compound  symmetry  theory  result
In$_2$GaAsP$_2$  No. 119  GFN1-xTB (tight binding)  unit cell volume (Z = 2) 302.4 Å³
ErPdSb  No. 216  rVV10  conventional cell volume 289.4 Å³; number of formula units Z 4
TiSiO$_4$  No. 216  LDA  volume of the conventional unit cell (24 atoms) 487.6 Å³
BaAu$_2$SnSeS$_3$  No. 1  PET-OMat-S (machine-learned potential)  conventional cell volume (8 atoms) 227.7 Å³; volume per atom 28.46 Å³